Simulation summary

Within HISS, vanadium dioxyfluoride [Imma] is found to have a volume of the unit cell of 192.4 Å³ and a number of atoms in the cell of 16.

Within r2SCAN+rVV10, TlGeAsO4 [P21/m] is found to have a conventional cell volume (14 atoms) of 248.9 Å³ and a volume per atom of 17.78 Å³.

Within DFT (r2SCAN), chalcopyrite zinc silicon phosphide [I-42d] is found to have a unit cell volume (16 atoms) of 302.6 Å³.

CaLaCuGa [F-43m] was studied in DFT (r2SCAN), where its cell volume V (16 atoms) equals 392.7 Å³ and its volume per atom equals 24.54 Å³.

Ca5ZnTi6O18 [P3] was studied in DFT (r2SCAN), where its cell volume equals 335.1 Å³ and its number of formula units Z equals 1.

Within DFT (r2SCAN), Nb24As17S10 [Cm] is found to have a unit-cell volume (Z = 2) of 1813 Å³ and a volume per atom of 17.77 Å³.

Within DFT (r2SCAN), TlTcO3 [Pm-3m] is found to have a volume of the conventional unit cell of 61.75 Å³ and a number of formula units Z of 1.

Cs2TcO3F3 [P3m1] was studied in r2SCAN+rVV10, where its unit cell volume (Z = 1) equals 160.1 Å³ and its volume per atom equals 17.79 Å³.

Within TPSS, HfRuRhGa [F-43m] is found to have a unit cell volume (16 atoms) of 242.2 Å³.

CaMgS2 [R-3m] was studied in DFT (r2SCAN), where its cell volume V (hexagonal axes, 12 atoms) equals 242.9 Å³.

Ta5MoCo4 [P4/mmm] was studied in DFT (r2SCAN), where its unit cell volume equals 145.6 Å³ and its number of formula units Z equals 1.

tungsten digermanide [P6222] was studied in DFT (LDA), where its volume of the unit cell (9 atoms) equals 131.7 Å³ and its volume per atom equals 14.63 Å³.

Within PET-OMat-S (machine-learned potential), CsNa2Bi [Fm-3m] is found to have a volume of the unit cell (Z = 4) of 572.7 Å³.

Within OFR2, Ti2AlC [R-3m] is found to have a volume of the unit cell (hexagonal axes, Z = 3) of 165.5 Å³.

Ag3PoF [Pm-3m] was studied in DFT (r2SCAN) (remark: doubtful), where its unit cell volume (Z = 1) equals 103.2 Å³.

Within DFT (PBEsol), WAg [P4/nmm] is found to have a volume of the unit cell of 131.5 Å³ and a number of formula units Z of 4.

InAlO3 [R3c] was studied in DFT (PBE), where its cell volume (hexagonal axes, 30 atoms) equals 316.2 Å³.

Within SevenNet-l3i5 (machine-learned potential), WMoAl10 [P312] is found to have a unit cell volume of 185.7 Å³ and a number of atoms in the cell of 12.

Fe2CoPd9 [P4/mmm] was studied in DFT (PBEsol), where its cell volume V equals 166.7 Å³ and its number of atoms in the cell equals 12.

Cd3Zn3SeTe5 [P2/m] was studied in PET-OMAD-S (machine-learned potential), where its unit cell volume (12 atoms) equals 289.2 Å³.

Zr3TiW2Si4 [Amm2] was studied in DFT (r2SCAN), where its cell volume V equals 329.7 Å³ and its number of atoms in the cell equals 20.

Ga5AlBi6 [Cm] was studied in PET-OMat-S (machine-learned potential), where its volume of the conventional unit cell (24 atoms) equals 813.3 Å³ and its volume per atom equals 33.89 Å³.

ZnSc4As4S [R3m] was studied in MACE-MPA-0+D3(BJ) (machine-learned potential), where its unit cell volume (hexagonal axes) equals 800.8 Å³ and its number of formula units Z equals 3.

Pb2HfSnO6 [Amm2] was studied in DFT (PBE), where its volume of the conventional unit cell equals 289.4 Å³ and its number of formula units Z equals 2.

SrCaAsI [Pmm2] was studied in PET-OMat-S (machine-learned potential), where its conventional cell volume equals 181.9 Å³ and its number of formula units Z equals 1.

Within r2SCAN+rVV10, Na3BeCl5 [Fm-3m] is found to have a unit cell volume (Z = 8) of 1828 Å³.

Within r2SCAN+D3(BJ), AlP [Pa-3] is found to have a cell volume V of 297.3 Å³ and a number of atoms in the cell of 16.

Zn2Sc2S5 [R-3m] was studied in r2SCAN+rVV10, where its conventional cell volume (hexagonal axes, Z = 3) equals 579.1 Å³ and its volume per atom equals 21.45 Å³.

Within DFT (LDA), AgCu2Al4 [Cmmm] is found to have a unit cell volume (14 atoms) of 205.7 Å³.

Within DFT (PBEsol), BaPtTeS6 [P-31c] is found to have a unit cell volume of 465.4 Å³ and a number of atoms in the cell of 18.

Within DFT (PBEsol), Sc3GaO6 [R3] is found to have a cell volume V (hexagonal axes, 30 atoms) of 330.9 Å³.

Within DFT (r2SCAN), Ca4Ni3C4N [C2/m] is found to have a cell volume (Z = 2) of 367.7 Å³.